{"compound": "GdAu3O6", "space_group": "P-3", "method": "HSE06, on the structure from PBE0, of the electrons alone, at long wavelengths", "refractive index in HSE06": 2.337, "birefringence in HSE06": 0.531}